First-principles data

| crystal | space group | theory | result |
|---|---|---|---|
| Ir3Rh | I4/mmm | MACE-MPA-0 (machine-learned potential) | volume of the conventional unit cell 114.2 Å³; number of formula units Z 2 |
| SrCa6Ge | P4/mmm | SevenNet-0 (machine-learned potential) | unit cell volume 296.9 Å³; number of formula units Z 1 |
| lithium silver oxide (LiAgO) | #65 | LDA | cell volume V 136.8 Å³; number of atoms in the cell 12; volume per atom 11.40 Å³ |
| La-Pd-Cu compound LaPd9Cu3 | #12 | r2SCAN | cell volume (Z = 2) 405.1 Å³ |
| Y-123 (YBa2Cu3O7) | - | PBEsol | cell volume 169.9 Å³; number of formula units Z 1; volume per atom 13.07 Å³ |
| MnP-type PdGe | - | optB88-vdW | cell volume (8 atoms) 137.1 Å³; volume per atom 17.14 Å³ |
| AlB2-type VB2 | - | revPBE+D3 | cell volume 22.38 Å³; number of atoms in the cell 3; volume per atom 7.460 Å³ |
| Ca3Ag4In2 | C2/m | SevenNet-l3i5 (machine-learned potential) | volume of the conventional unit cell (18 atoms) 447.9 Å³ |
| lead silicide (PbSi5) | #12 | LDA | conventional cell volume (24 atoms) 541.5 Å³; volume per atom 22.56 Å³ |
| Li2Cu2NCl | #71 | PBEsol | unit-cell volume 380.3 Å³; number of formula units Z 4; volume per atom 15.85 Å³ |
| Hf3Ni2IrH3 | C2/c | r2SCAN | volume of the conventional unit cell (Z = 4) 419.8 Å³ |
| layered LiRhO2 | - | r2SCAN | volume of the conventional unit cell (hexagonal axes, Z = 3) 112.8 Å³; volume per atom 9.400 Å³ |